{"compound": "RhTiP", "space_group": "Pnma", "method": "PBEsol", "volume per atom [Å3/atom]": 13.4}